1. hexagonal SrPd2Ga in P6_3/mmc: r2SCAN volumetric mass density 7.03 g/cc, atomisation energy per atom 3.94 eV atom⁻¹, N(E_F) 0.445 per eV per atom
2. cubic LiFePd2 in Fm-3m: PBE theoretical band-gap energy 0.00 eV